Simulation summary

Within r2SCAN meta-GGA, RuY<sub>3</sub>Te<sub>2</sub> (No. 12) is found to have a volume of 28 Å³/atom. The (100) surface of In<sub>2</sub>Sc<sub>5</sub>Te<sub>2</sub> (No. 64) (Te-terminated, with 2 Sc beneath) was studied in r2SCAN meta-GGA, where its moment within spheres of topmost atoms (Sc) equals 0.34 μB. Within r2SCAN meta-GGA, Sr3Pd2Ag7 (R-3m) is found to have a states at the Fermi level per eV per atom of its element (Sr 4d) of 0.67, a states at the Fermi level per eV per atom of its element (Pd 4d) of 0.16 and a states at the Fermi level per eV per atom of its element (Ag 4d) of 0.064. Within r2SCAN with HSE06 band edges, Eu<sub>Ba</sub> in double perovskite MoZnBa<sub>2</sub>O<sub>6</sub> (remark: further charges may be stable) is found to have a unpaired electrons (charge +1) of 6 and a unpaired electrons (charge 0) of 7.